Calculated properties

Compound & Symmetry & Case & Method & E$_{vac}$ − E$_{VBM}$ [eV] \\
\hline
AlCOY & P6$_3$mc & (11$\bar{2}$0) slab, 8.6 Å slab & r2SCAN meta-GGA & 3.45 \\
ZrW$_2$O$_8$ (zirconium tungstate) & - & N replacing O (1-fold site) in a sheet, substitution level 1/24 & HSE06 hybrid DFT & 8.71 \\
Sc2GeTe4 & C2/m & (100) surface & r2SCAN+rVV10 & 4.95 \\
NaBTiO4 & I-4 & (100) surface, 4.9 Å film & HISS & 7.39 \\